DFT results

compound & symmetry & theory & result \\
\hline
RbCoCl$_{3}$ & Pm$\bar{3}$m & hybrid DFT (HSE06) & volume of the conventional unit cell 121.8 Å³; number of formula units Z 1 \\
HgZnS$_{2}$ & R3m & r2SCAN+D3(BJ)-ATM & cell volume (hexagonal axes) 536.6 Å³; number of formula units Z 6 \\
A15 Nb$_{3}$Sn & Pm$\bar{3}$n & OFR2 & cell volume V (Z = 2) 146.4 Å³ \\
GaAlSb2 & P-4m2 & PET-OMAD-S (machine-learned potential) & cell volume V 115.3 Å³; number of formula units Z 1 \\
TaV$_{4}$ & C2/m & PET-OMAD-S (machine-learned potential) & volume of the conventional unit cell 139.4 Å³; number of formula units Z 2; volume per atom 13.94 Å³ \\
In$_{3}$As$_{2}$Sb & P3m1 & DFT-PBEsol & unit cell volume (Z = 1) 182.0 Å³; volume per atom 30.34 Å³ \\
CdCN2 & R-3m & DFT (LDA) & conventional cell volume (hexagonal axes, Z = 3) 149.5 Å³ \\
elpasolite Cs2NaBiBr6 & - & DFT-PBEsol & cell volume 1471 Å³; number of atoms in the cell 40 \\
Ni3Fe & I4/mmm & MEAM (force field) & unit-cell volume 89.92 Å³; number of atoms in the cell 8 \\
SnSi2C3 & Imm2 & DFT-PBE & volume of the conventional unit cell (Z = 2) 146.3 Å³; volume per atom 12.19 Å³ \\
Hf$_{2}$TiS$_{6}$ & C2/m & PBE+D3(BJ) & unit cell volume (18 atoms) 367.1 Å³ \\
PbLa$_{2}$ZrO$_{6}$ & R32 & DFT-PBEsol & unit cell volume (hexagonal axes) 510.2 Å³; number of formula units Z 3 \\
C13H14N2O6S & P-1 & r2SCAN+rVV10 & cell volume 636.5 Å³; number of formula units Z 2 \\
GaZr$_{4}$P$_{2}$Te$_{4}$ & Pmma & DFT (r2SCAN) & cell volume (22 atoms) 566.3 Å³; volume per atom 25.74 Å³ \\
AsSI & P$\bar{1}$ & rVV10 & unit cell volume 178.0 Å³; number of formula units Z 2 \\
Lu3Sc3TaO12 & R3 & hybrid DFT (HSE06) & unit cell volume (hexagonal axes) 690.0 Å³; number of formula units Z 3; volume per atom 12.11 Å³ \\
Cd$_{4}$HgTe$_{5}$ & R3m & PET-MAD-S 1.6+D3(BJ) (machine-learned potential) & unit-cell volume (hexagonal axes) 1037 Å³; number of formula units Z 3 \\
SnNbGe$_{2}$ & P3m1 & PET-OMAD-S (machine-learned potential) & volume of the conventional unit cell (4 atoms) 105.0 Å³ \\
Ti$_{3}$Nb$_{2}$N$_{5}$ & Immm & PET-MAD-S 1.6 (machine-learned potential) & conventional cell volume 200.4 Å³; number of formula units Z 2; volume per atom 10.02 Å³ \\
B$_{2}$AsSb & P3m1 & DFT-PBEsol & unit cell volume (4 atoms) 63.01 Å³ \\
PbSnS$_{2}$ & R$\bar{3}$m & HISS & unit-cell volume (hexagonal axes) 609.4 Å³; number of formula units Z 6 \\
In$_{3}$Al$_{2}$B$_{3}$N$_{8}$ & Pmm2 & PBE+D3(BJ) & unit cell volume (16 atoms) 212.0 Å³ \\
Ba2SrWO6 & R-3 & DFT (LDA) & conventional cell volume (hexagonal axes, Z = 3) 454.7 Å³; volume per atom 15.16 Å³ \\
Al$_{5}$C$_{3}$N & P6$_{3}$mc & DFT (r2SCAN) & unit cell volume 203.2 Å³; number of formula units Z 2; volume per atom 11.29 Å³ \\